{"compound": "intermetallic Pd6Cu7", "space_group": "P6_3/mmc", "system": "(0001) slab", "method": "the study of adsorption in HSE06+D4 (starting from r²SCAN's structures)", "CO adsorption energy (HSE06+D4) [eV]": -1.69}